Calculated properties

C7H6FN3O4S2 in P1, ε_biax = -1.2% in the (001) plane by HSE06+D3 (remark: doubtful) -> electron effective mass 5.54 m_e
Li4NiTiO6 in C2 by r2SCAN+U -> electron effective mass 3.60 m_e
Sr2Ca2As2S in I4/mmm by r²SCAN -> electron effective mass 0.34 m_e
AcHfIrO6 in P312 by r²SCAN -> electron effective mass 12.00 m_e
Ga2BPAs2 in Imm2 by r²SCAN -> electron effective mass 0.30 m_e
C26H24N2NiO2S4 in P-1 by r2SCAN+rVV10 -> electron effective mass 37.00 m_e
MoZnInF6 in P312 by GGA-PBEsol -> electron effective mass 0.91 m_e
MgGa2SnAs4 in I-42m by r2SCAN+D3(BJ) -> electron effective mass 0.06 m_e
Li2YAlO4 in I-42m by r²SCAN -> electron effective mass 1.87 m_e
C16H10ZnN4S4 in C2, ε_biax = -1% in the (010) plane by r2SCAN+D3(BJ) -> electron effective mass 2.56 m_e
Cs2K2Mg4SbAs3 in I4mm by HSE -> electron effective mass 0.17 m_e
RbK3Cr2O8 in P-3m1 by r²SCAN -> electron effective mass 6.90 m_e
RbGaPH in P3m1 by GGA-PBEsol -> electron effective mass 0.14 m_e
ZnInGaSe3Te in P1, -2.4% uniaxial strain along [100] by GGA-PBEsol -> electron effective mass 0.11 m_e
Sb4O5Br2 in P21/c by r²SCAN -> electron effective mass 0.96 m_e
GaAl4As5 in I-4m2, uniaxial [110] strain of +1% by vdW-DF (remark: doubtful) -> electron effective mass 0.18 m_e